According to r2SCAN, Pr2O2Te in I4/mmm has an avg. Bader vol. (Pr) of 19.1 Å3, an avg. Bader vol. (O) of 13.9 Å3 and an avg. Bader vol. (Te) of 43.6 Å3.

According to r2SCAN, tetragonal Mn1 Ni1 Sc1 Si2 in #119 has an avg. Bader vol. (Sc) of 11.2 Å3, an avg. Bader vol. (Mn) of 12.3 Å3, an avg. Bader vol. (Ni) of 14.2 Å3 and an avg. Bader vol. (Si) of 17.6 Å3.

According to r2SCAN, monoclinic Ag8 Ba1 S5 in #11 has an avg. Bader vol. (Ag) of 18.7 Å3, an avg. Bader vol. (Ba) of 26.4 Å3 and an avg. Bader vol. (S) of 23.4 Å3.

According to r2SCAN, hexagonal Co1 La1 Zn1 in #189 has an avg. Bader vol. (La) of 22.5 Å3, an avg. Bader vol. (Co) of 19.2 Å3 and an avg. Bader vol. (Zn) of 18.8 Å3.

According to r2SCAN, Zr6FeNi in Amm2 has an avg. Bader vol. (Zr) of 19.7 Å3, an avg. Bader vol. (Fe) of 21.4 Å3 and an avg. Bader vol. (Ni) of 21.0 Å3.

According to r2SCAN+rVV10, rhombohedral Br6 Li1 Nb1 in #148 has an avg. Bader vol. (Li) of 3.9 Å3, an avg. Bader vol. (Nb) of 12.2 Å3 and an avg. Bader vol. (Br) of 33.7 Å3.

According to r2SCAN, orthorhombic Cu1 Na1 Se3 Zr1 in #62 has an avg. Bader vol. (Na) of 9.9 Å3, an avg. Bader vol. (Cu) of 13.5 Å3, an avg. Bader vol. (Zr) of 13.4 Å3 and an avg. Bader vol. (Se) of 32.8 Å3.

At the r2SCAN+rVV10 level, monoclinic Ag1 Cl5 Se1 in #15 shows an avg. Bader vol. (Ag) of 24.4 Å3, an avg. Bader vol. (Se) of 14.5 Å3 and an avg. Bader vol. (Cl) of 29.1 Å3.